{"formula": "rhombohedral Ba₃Bi₁₂La₁₃", "sg": "R3, No. 146", "xc": "r2SCAN+rVV10", "cell volume V (hexagonal axes, Z = 3) [Å³]": 2980}
{"formula": "monoclinic Li₅NbO₅", "sg": "C2/m, No. 12", "xc": "r2SCANh", "unit-cell volume (Z = 2) [Å³]": 210.8}
{"formula": "hexagonal Al₃YZn₂", "sg": "P6/mmm, No. 191", "xc": "DFT (PBEsol)", "cell volume V (6 atoms) [Å³]": 106.1}
{"formula": "diamond cubic Sn", "xc": "DFT (PBE)", "unit cell volume [Å³]": 294.9, "number of atoms in the cell": 8}
{"formula": "Ti5Ru4Al", "sg": "P4/mmm", "xc": "r2SCAN meta-GGA", "volume of the conventional unit cell (Z = 1) [Å³]": 147.0}
{"formula": "tetragonal ordered CaTi₀.₅Zr₀.₅O₃", "sg": "P4/mmm, No. 123", "xc": "r2SCAN meta-GGA", "volume of the conventional unit cell [Å³]": 127.0, "number of atoms in the cell": 10, "volume per atom [Å³]": 12.70}
{"formula": "InGaAlP3", "sg": "P3m1", "xc": "DFT (PBEsol)", "unit cell volume (Z = 1) [Å³]": 131.5, "volume per atom [Å³]": 21.92}
{"formula": "tetragonal Cl₅Cs₂OW", "sg": "I4mm, No. 107", "xc": "r2SCAN meta-GGA", "cell volume V [Å³]": 538.5, "number of formula units Z": 2}
{"formula": "Ti5Ge", "sg": "Cmmm", "xc": "r2SCAN meta-GGA", "conventional cell volume (48 atoms) [Å³]": 810.7}
{"formula": "TiMo2SiC4", "sg": "P3m1", "xc": "SevenNet-0 (machine-learned potential)", "remark": "doubtful: it relaxed to a cell whose proportions differ from the given one's by over 8%", "unit cell volume [Å³]": 98.38, "number of atoms in the cell": 8, "volume per atom [Å³]": 12.30}
{"formula": "tetragonal Ba₂CsF₁₁Mn₂", "sg": "I4/mmm, No. 139", "xc": "r2SCAN+U", "cell volume [Å³]": 552.3, "number of formula units Z": 2}
{"formula": "Sc4Sb2SiP", "sg": "P-3m1", "xc": "HSE06 hybrid DFT", "unit cell volume (8 atoms) [Å³]": 178.6}